PdCuSc2 [Fm-3m, no. 225] | rSCAN | unit-cell volume (16 atoms): 279.5 Å³